{"compound": "Li₅InS₄", "space_group": "I222, #23", "method": "r²SCAN", "crystal density [g/cm³]": 2.35, "E_compound − E_competing phases [meV atom⁻¹]": 49, "energy of cohesion [eV atom⁻¹]": 3.52}
{"compound": "HfMnB₄", "space_group": "P6/mmm, #191", "method": "r²SCAN", "crystal density [g/cm³]": 8.63, "E_compound − E_competing phases [meV atom⁻¹]": 22, "energy of cohesion [eV atom⁻¹]": 6.41, "Fermi-level density of states [per eV per atom]": 0.09}
{"compound": "BiTeF", "space_group": "R3̄m, #166", "method": "rev-vdW-DF2", "magnetic moment [μB/atom]": 0.00}
{"compound": "thallium(I) orthovanadate (Tl₃VO₄)", "space_group": "P2₁3, #198", "method": "HSE", "theoretical minimum direct band gap [eV]": 3.81}
{"compound": "AgAlSnS₄", "space_group": "I4̄, #82", "method": "r2SCAN+rVV10", "crystal density [g/cm³]": 3.88, "E_compound − E_competing phases [meV atom⁻¹]": 42, "energy of cohesion [eV atom⁻¹]": 3.94}
{"compound": "WIr₂Ag", "space_group": "P4/mmm, #123", "method": "GGA-PBEsol", "B_0 [GPa]": 252}
{"compound": "LaOs₂B₂C", "space_group": "I4/mmm, #139", "method": "GGA-PBE", "theoretical energy band gap [eV]": 0.00}
{"compound": "Li₂TiTeO₆", "space_group": "Pnn2, #34", "method": "HSE", "magnetic moment [μB/atom]": 0.00}